LaMg$_2$P$_3$Zn in P6$_3$/mmc / r²SCAN / shear modulus: 39.3 GPa / modulus of elasticity: 98.8 GPa / Poisson ratio (ν): 0.26 / crystal density: 3.61 g/cm3 / bulk modulus under hydrostatic loading: 67.9 GPa / elastic anisotropy index Aᵁ: 0.38
Mg3Rh4Si in I4/mmm / r²SCAN / shear modulus: 84.9 GPa / modulus of elasticity: 216 GPa / Poisson ratio (ν): 0.27 / crystal density: 7.66 g/cm3 / bulk modulus under hydrostatic loading: 157 GPa / elastic anisotropy index Aᵁ: 0.02
FO$_3$VZn in P2$_1$/m / r²SCAN / shear modulus: 42.5 GPa / modulus of elasticity: 115 GPa / Poisson ratio (ν): 0.35 / crystal density: 4.66 g/cm3 / bulk modulus under hydrostatic loading: 123 GPa / elastic anisotropy index Aᵁ: 1.2
Y5HfZn6 in Immm / r²SCAN / shear modulus: 40.7 GPa / modulus of elasticity: 103 GPa / Poisson ratio (ν): 0.26 / crystal density: 6.50 g/cm3 / bulk modulus under hydrostatic loading: 72.6 GPa / elastic anisotropy index Aᵁ: 0.61